Computed values

Sr2CuO2Br (space group R-3m, no. 166); DFT (r2SCAN); calculated band gap E_g 2.85 eV
LuInSi2O7 (space group C2/m, no. 12), random-alloy phase; hybrid DFT (HSE06); calculated band gap E_g 5.26 eV
Mg2GeSe4 (space group Pnma, no. 62), on the r2SCAN structure; HISS; calculated band gap E_g 2.80 eV [lab value: band gap 2.02 eV (orthorhombic, single crystal)]
TiCuSiAs (space group P4/nmm, no. 129); optB86b-vdW; calculated band gap E_g 0.00 eV
Nd3CuSnS7 (space group P6_3, no. 173); hybrid DFT (HSE06) (remark: 4f levels left out); calculated band gap E_g 2.75 eV
Ca4BiTe2I (space group I4/mmm); hybrid DFT (HSE06); calculated band gap E_g 1.67 eV
Ag2Cr3TaS8 (space group P1, no. 1); DFT (r2SCAN); calculated band gap E_g 1.03 eV
gallium oxychloride (GaOCl) (space group Pmmn, no. 59); hybrid DFT (HSE06); calculated band gap E_g 5.35 eV